DFT results

| Crystal | Symmetry | Method | Remark | Total spin moment [μB per formula unit] |
|---|---|---|---|---|
| Pb2PO4Cl | P21/c, no. 14 | DFT-r2SCAN | - | 0.00 |
| RhZr5Sb3 | P63/mcm, no. 193 | DFT-r2SCAN | - | 0.00 |
| Fe7Mo6 | R-3m, no. 166 | DFT-r2SCAN | - | 0.00 |
| Ni4Co5Rh | P3m1, no. 156 | DFT-r2SCAN | another spin order may be lower | 12.66 |
| CoIr3Ru2 | Amm2, no. 38 | rSCAN | another spin order may be lower | 2.06 |
| CoTiBi2O6 | Fm-3m, no. 225 | DFT-PBEsol | another spin order may be lower | 0.54 |
| TiLiIO6 | R-3, no. 148 | r2SCAN+rVV10 | - | 0.00 |
| SnCrRbSe4 | P1, no. 1 | PBE0 | another spin order may be lower | 3.00 |
| InCa2NaS4 | Cmmm, no. 65 | HSEsol | - | 0.00 |
| AgCsO | I4/mmm, no. 139 | r2SCAN+rVV10 | - | 0.00 |
| L11 PtCo | - | DFT (LDA) | - | 2.05 |
| Ni3O8 | R-3, no. 148 | r2SCAN+U | - | 1.08 |
| Fe3CoLi3O8 | P1, no. 1 | r2SCAN+U | - | 0.00 |
| PtCoNaO4 | P4122, no. 91 | DFT-r2SCAN | - | 0.00 |
| SmBi2O4I | P4/mmm | r2SCAN+rVV10 | 4f moments left out | 0.00 |
| RhNiSr3O6 | R-3c, no. 167 | PBE+U | - | 1.00 |
| Al2FeVHf2 | Amm2, no. 38 | DFT-r2SCAN | - | 1.59 |
| LaLuS3 | Pnma | r2SCAN+rVV10 | - | 0.00 |
| CuBS2 | Pca21 | r2SCANh | - | 0.00 |
| Cr5Nb2W2O18 | P-421m | r2SCAN+U | the magnetic order is undecided | 10.00 |
| In3Cs | P63/mmc, no. 194 | r2SCAN+rVV10 | - | 0.00 |
| Sc2Hf2C3Cl2 | P-3m1 | DFT-r2SCAN | - | 0.00 |
| Sr2InNbO6 | I4/m | DFT-r2SCAN | - | 0.00 |
| Mn3Mg2O8 | P63mc, no. 186 | DFT-PBEsol | - | 9.00 |